r2SCAN with HSE06's shift predicts that non-crystalline Sb55Te17Se11S17 (at.%) (remark: a learned potential made the glass) has a refractive index at 1550 nm of 4.757.

DFT-r2SCAN predicts that Ba2SrGa2Sn2 in Immm has a first-neighbor distance r(Ga–Ga) of 2.40 angstrom, a nearest-neighbour bond length d(Ga–Sn) of 2.73 angstrom, a nearest-neighbour bond length d(Ba–Sn) of 3.55 angstrom and a nearest-neighbour bond length d(Sr–Ga) of 3.62 angstrom.

r2SCAN+rVV10 predicts that RbAg2AsCl8 in P-1 has a principal EFG component V_zz at the Rb site of 4.30 ×10²¹ V/m², an asymmetry parameter η of the Rb EFG tensor of 0.37, an absolute value of the nuclear quadrupole coupling constant of rubidium of 13.9 MHz, a frequency of the uppermost Rb NQR line of 7.10 MHz, a principal EFG component V_zz at the Ag site of -5.34 ×10²¹ V/m² and an asymmetry parameter η of the Ag EFG tensor of 0.33.

r2SCAN+U gives FrCo3O6 in C2/m a nearest-neighbour bond length d(Co–O) of 1.87 angstrom and a nearest-neighbour bond length d(Fr–O) of 3.09 angstrom.

DFT-r2SCAN predicts that Ag2CdGeS4 in I-42m (+1% uniaxial strain along [100]) has a wavenumber of the lowest-lying optical phonon at the Brillouin zone centre (negative if imaginary) of 34.53 cm^-1.

HSE06+SOC gives holes in Ba2LaInO5 in Cmc21 a Seebeck coefficient S at T = 600 K and doping concentration 1e+18 cm⁻³ of 759 uV/K, a Seebeck coefficient S at T = 600 K and doping concentration 1e+19 cm⁻³ of 561 uV/K, a Seebeck coefficient S at T = 600 K and doping concentration 1e+20 cm⁻³ of 363 uV/K and a Seebeck coefficient S at T = 600 K and doping concentration 1e+21 cm⁻³ of 171 uV/K.

DFT-r2SCAN predicts that CaNiRuB2 in I-4m2 has a Bader volume averaged over Ca sites of 13.3 Å3, a Bader volume averaged over Ni sites of 12.5 Å3, a Bader volume averaged over Ru sites of 17.5 Å3 and a Bader volume averaged over B sites of 12.6 Å3.

r2SCAN+rVV10 gives C13H13ClO5 in C2 a calculated energy gap of 3.26 eV.

r2SCAN+SOC gives Ti5CoSb2 in I4/mcm a magnetocrystalline anisotropy K of -0.58 MJ/m³, a magnetocrystalline anisotropy energy of -0.50 meV per magnetic atom and a spin-only saturation magnetization μ₀M_s of 0.23 T.

DFT-r2SCAN gives the (001) face of TmTaGe in P4/nmm a meta-GGA (r2SCAN) adsorption energy for *H of -0.63 eV, a meta-GGA (r2SCAN) adsorption energy for *S of -2.70 eV and an E_ads(H) − E_ads(S) (r2SCAN) of 2.07 eV.

a learned potential predicts that Mo2O3 in R-3c has an energy of the lowest competing structure found in a search relative to this crystal (both relaxed with a machine-learning potential, not DFT) of 10 meV/atom.

DFT-r2SCAN predicts that Sr2Ni7P4 in Pmn21 has an electronic DOS at the Fermi energy of 0.59 per eV per atom.